FrCsNaSb [P-3m1] by vdW-DF-cx -> unit-cell volume (Z = 2) 362.5 Å³
Ga2AlP3 [Imm2] by PBE -> unit-cell volume 250.6 Å³, number of atoms in the cell 12